Simulation summary

monoclinic BiTeSe3 (space group P21/m), holes / r²SCAN + spin-orbit coupling (remark: The undoped crystal's own electrons and holes change the coefficient by 10 μV/K or more up to 10²¹ per cm³ at 300 K, up to 10²¹ at 600 K and up to 10²¹ at 900 K, and the second set's often at heavier doping and lower temperature too. Those values, of which some even have their sign reversed, hang on the overlap, and on giving electrons and holes the same relaxation time. r2SCAN can close a real gap. HSE06 gives these bands no gap) / Seebeck coefficient at 600 K and a carrier concentration of 1e+18 cm⁻³ -2 μV K⁻¹ / Seebeck coefficient at 600 K and a carrier concentration of 1e+19 cm⁻³ -2 μV K⁻¹ / Seebeck coefficient at 600 K and a carrier concentration of 1e+20 cm⁻³ -1 μV K⁻¹ / Seebeck coefficient at 600 K and a carrier concentration of 1e+21 cm⁻³ -1 μV K⁻¹
triclinic Ag3Hf2F14 (space group P-1) / r2SCAN / rigidity modulus 20.6 GPa / Young's modulus E 52.3 GPa / Poisson coefficient 0.27 / ρ 5.60 g/cm3 / modulus of hydrostatic compression 34.2 GPa / universal anisotropy factor A_U 9.4
NiPt(BO3)2 (space group R-3) / r²SCAN+U / formation energy relative to the convex hull 0.0 meV atom⁻¹ / ρ 6.79 g/cm3 / DFT+SOC formation energy -1.831 eV atom⁻¹
Ca2IrCuN (space group P4/mmm) / r2SCAN / width of the energy range where the principal components of Re ε differ in sign 0.00 eV / ⟨ε_2^inter⟩ (800–2500 nm) 16
yttrium sesquioxide, (001) thin film, film thickness ~13 Å / HSE06 / ionization potential (IP) 4.73 eV
zeta-FeZn13 / r2SCAN / ⟨q_Bader⟩(Fe) -0.12 e / ⟨q_Bader⟩(Zn) 0.01 e
tetragonal MgZr2Ir2 (space group P4/mbm) / r2SCAN / bandgap calculated with spin–orbit coupling (SOC) 0.00 eV
rhombohedral NaAgSn2Cl6 (space group R3) / r²SCAN+rVV10 / electron effective mass m* 1.40 m_e